Calculated properties

aluminum antimonide by LDA → unit cell volume (8 atoms) 226.8 Å³
LaNb4S8 in P63/mmc, no. 194 by r2SCAN → unit cell volume (Z = 2) 572.8 Å³
Cd2Zn2SSe3 in P3m1, no. 156 by r2SCAN+D3(BJ) → unit cell volume (8 atoms) 195.7 Å³
Mg2Sc2Ir4B in I4/mmm by PET-OMat-S (machine-learned potential) → unit cell volume 277.8 Å³, number of formula units Z 2
MnPdN2 in I-42d, no. 122 by PBEsol → unit cell volume (16 atoms) 174.1 Å³
WC-type tantalum arsenide by WC → unit cell volume (2 atoms) 34.35 Å³
BSb in P63/mmc by r2SCAN+rVV10 → unit cell volume 93.75 Å³, number of atoms in the cell 4
CaB2C16 in Cm by r2SCAN → unit cell volume (Z = 2) 438.1 Å³
BaSc2NbO6 in R32 by MACE-MPA-0 (machine-learned potential) → unit cell volume (hexagonal axes) 414.1 Å³, number of atoms in the cell 30
GeTiO4 in Pmmm by rigid-ion Morse (force field) → unit cell volume 119.1 Å³, number of atoms in the cell 12, volume per atom 9.923 Å³
CoNiGeSi3 in R3m, no. 160 by PBEsol → unit cell volume (hexagonal axes) 237.5 Å³, number of formula units Z 3, volume per atom 13.19 Å³
MgInTe2 in R-3m, no. 166 by r2SCAN+rVV10 → unit cell volume (hexagonal axes, Z = 6) 858.7 Å³
Li2Ga5 in P4/mbm, no. 127 by PBEsol → unit cell volume (Z = 2) 229.8 Å³, volume per atom 16.41 Å³
UCuSb in P63/mmc, no. 194 by LDA (remark: doubtful: this method may have relaxed the cell to another structure than the given one) → unit cell volume (6 atoms) 111.7 Å³
La2PtNi3 in R-3m, no. 166 by MACE-MPA-0 (machine-learned potential) → unit cell volume (hexagonal axes) 316.6 Å³, number of atoms in the cell 18
YPd4As2 in P42/mnm by r2SCAN → unit cell volume 239.5 Å³, number of atoms in the cell 14